Calculated properties

formula & symmetry & theory & remark & result \\
\hline
Ga$_2$Mo$_3$Ti$_3$ & R32, no. 155 & r2SCAN & - & conventional cell volume (hexagonal axes, Z = 3) 371.3 Å³ \\
Sn$_6$MoV$_8$CsSb$_5$ & Cmmm, no. 65 & r2SCAN+rVV10 & - & conventional cell volume 963.5 Å³; number of formula units Z 2; volume per atom 22.94 Å³ \\
4H-ZnSe & - & PBE & - & conventional cell volume 189.2 Å³; number of atoms in the cell 8 \\
pyrite-type OsS$_2$ & Pa$\bar{3}$, no. 205 & r2SCAN+rVV10 & - & conventional cell volume (Z = 4) 178.0 Å³ \\
AlGaZnO4 & R3m & r2SCAN & - & conventional cell volume (hexagonal axes) 215.7 Å³; number of atoms in the cell 21; volume per atom 10.27 Å³ \\
PtGeS & Pca2$_1$, no. 29 & PBEsol & - & conventional cell volume 201.1 Å³; number of formula units Z 4 \\
Sc2InYN4 & P2/m & PET-OMAD-S (machine-learned potential) & - & conventional cell volume 98.19 Å³; number of formula units Z 1; volume per atom 12.27 Å³ \\
Al$_2$Cu$_2$Se$_3$S & C2, no. 5 & r2SCAN & - & conventional cell volume (16 atoms) 331.8 Å³; volume per atom 20.74 Å³ \\
fcc Ni & - & r2SCAN & - & conventional cell volume (4 atoms) 42.12 Å³; volume per atom 10.53 Å³ \\
ordered Mg$_{0.5}$Zn$_{0.5}$Te & P3m1, no. 156 & CHGNet 0.3.0 (machine-learned potential) & - & conventional cell volume (4 atoms) 127.5 Å³ \\
ZnMgSbI & P3m1, no. 156 & PBEsol & - & conventional cell volume 136.0 Å³; number of formula units Z 1 \\
fluorite CdF2 & Fm-3m & PBE+D3 & - & conventional cell volume (Z = 4) 163.6 Å³ \\
Ba2RuTaO6 & P4/mmm & SevenNet-l3i5 (machine-learned potential) & - & conventional cell volume 138.0 Å³; number of formula units Z 1 \\
SnZnCu$_2$Se$_2$Te$_2$ & Fmm2, no. 42 & HSE06 & - & conventional cell volume (Z = 4) 837.2 Å³ \\
Al$_3$P$_2$As & I$\bar{4}$m2, no. 119 & PBEsol & - & conventional cell volume 255.6 Å³; number of atoms in the cell 12 \\
Ga$_3$Cu$_2$InO$_6$ & C2/m, no. 12 & PBEsol & - & conventional cell volume 279.4 Å³; number of atoms in the cell 24 \\
MgZn2Se3 & Immm & PBE+D3 & - & conventional cell volume 235.7 Å³; number of atoms in the cell 12 \\
Hg3Zn3Se2Te4 & Pmm2 & PBEsol & - & conventional cell volume (Z = 1) 349.7 Å³ \\
SF$_7$B & P$\bar{4}$, no. 81 & HSE06+D3 & - & conventional cell volume (36 atoms) 565.2 Å³; volume per atom 15.70 Å³ \\
TiHfCN & R3m & r2SCAN & - & conventional cell volume (hexagonal axes) 131.5 Å³; number of atoms in the cell 12 \\
Mg$_3$N$_2$ & P$\bar{3}$m1, no. 164 & r2SCAN & - & conventional cell volume (5 atoms) 57.15 Å³; volume per atom 11.43 Å³ \\
HfPbBaO$_4$ & Pnma, no. 62 & HSEsol & - & conventional cell volume (28 atoms) 443.5 Å³; volume per atom 15.84 Å³ \\
Cu$_2$Mg$_5$Ca & Immm, no. 71 & PET-MAD-S 1.6 (machine-learned potential) & - & conventional cell volume (Z = 2) 347.2 Å³ \\
AlSnGaNi$_2$ & P2$_1$/m, no. 11 & r2SCAN & - & conventional cell volume (10 atoms) 149.3 Å³ \\
CuAgPt & I4mm, no. 107 & r2SCAN & - & conventional cell volume (6 atoms) 87.71 Å³; volume per atom 14.62 Å³ \\
ScYCaO$_4$ & Pnma, no. 62 & HSE06 & - & conventional cell volume 352.5 Å³; number of atoms in the cell 28 \\
Ge5Sn & P3m1 & LAK & - & conventional cell volume (6 atoms) 158.7 Å³ \\
AgAl & P4/mmm, no. 123 & PET-OMAD-S (machine-learned potential) & - & conventional cell volume (2 atoms) 32.24 Å³; volume per atom 16.12 Å³ \\
FeS & P$\bar{6}$m2, no. 187 & LDA & not the ground state & conventional cell volume (2 atoms) 24.18 Å³ \\
hexagonal GaTe & - & LDA & - & conventional cell volume (8 atoms) 230.0 Å³ \\
Al$_{12}$BaO$_{19}$ & P6$_3$mc, no. 186 & r2SCAN & - & conventional cell volume 599.7 Å³; number of formula units Z 2 \\
PdGaF6 & C2/m & rev-vdW-DF2 & - & conventional cell volume 204.6 Å³; number of atoms in the cell 16 \\